First-principles data

* MgGa₂Se₂Te₂ [No. 5], biaxially strained by +2% in the (100) plane: GGA-PBEsol cell volume per atom 28.7 Å3/atom
* NaPuBr₄ [No. 12]: r2SCAN+rVV10 energy above hull (E_hull) 44 meV/atom, cohesive energy of the solid 3.64 eV per atom, mass density 4.94 g/cm^3, energy of formation including the spin-orbit interaction -1.826 eV per atom
* BaRh₃Ge₂ [No. 191]: PBEsol+DMFT highest long-lived on-site d-electron moment in the paramagnetic (PM) phase 0.019 μB, largest equal-time local magnetic moment of any d shell 1.118 μB
* Mg₂HgCdSe₄ [No. 143]: MS0 hole conductivity effective mass (directional harmonic mean) 0.319 m0